Computed values

| Compound | Theory | Remark | Vibrational entropy S_vib at room temperature [k_B per atom] | ZPE [meV atom⁻¹] |
|---|---|---|---|---|
| amorphous Mo59Nb25Ti16 | r²SCAN | a learned potential made the glass; some cells are partly ordered | 4.09 | 30.5 |
| Hf0.88Y0.12O1.94 glass | r2SCAN+rVV10 | a learned potential made the glass | 2.47 | 66.6 |
| Si–N glass (56 at.% Si and 44 at.% N, mass density 2.608 g cm⁻³) | r2SCAN+rVV10 | a learned potential made the glass | 1.50 | 95.6 |
| SiAlOxNy glass (Si:Al = 75:25, O:N = 51:49) | r2SCAN+rVV10 | a learned potential made the glass | 1.41 | 105 |
| Al0.73Si0.22Ba0.05O1.585 glass | r2SCAN+rVV10 | a learned potential made the glass | 1.72 | 92.5 |
| amorphous Si88H12 at 2.167 g/cm³ | r2SCAN+rVV10 | a learned potential made the glass | 2.30 | 75.4 |
| glassy Nb–Ge (70 at.% Nb and 30 at.% Ge) | r²SCAN | a learned potential made the glass | 3.94 | 32.2 |
| amorphous Fe57B20Hf13W10 | r²SCAN | a learned potential made the glass | 3.34 | 45.5 |
| Ge0.31Se0.33S0.36 glass | r2SCAN+rVV10 | a learned potential made the glass | 4.17 | 36.4 |
| Si-N-H glass (25 at.% N and 10 at.% H, balance Si, mass density 2.596 g cm⁻³) | r2SCAN+rVV10 | a learned potential made the glass | 1.72 | 97.4 |
| amorphous ZTO (Zn:Sn = 52:48) | r2SCAN+rVV10 | a learned potential made the glass | 2.57 | 63.7 |
| amorphous Si93Al7 oxynitride with 35% N | r2SCAN+rVV10 | a learned potential made the glass | 1.48 | 106 |